Calculated properties

| compound | space group | functional | E_above_hull [meV atom⁻¹] | atomization energy per atom [eV atom⁻¹] | total DOS at the Fermi energy [per eV per atom] | unenhanced Sommerfeld coefficient γ [mJ/(mol K²)] | D_calc [g/cc] |
|---|---|---|---|---|---|---|---|
| BaMg3In9 | C2/m | r2SCAN | 50 | 2.43 | 0.40 | 12.2 | 6.06 |
| CaCuMg6O8 | P4/mmm | r2SCAN | 100 | 5.07 | 0.06 | 2.4 | 3.94 |